Calculated properties

Q: What does perturbation theory (r2SCAN) give for Ag<sub>2</sub>MgSiSe<sub>4</sub> in Pc (temperature: 600, bands: hse06, carriers: electrons, doping: 19)?
A: The high-frequency dielectric constant used as input to AMSET is 6.0.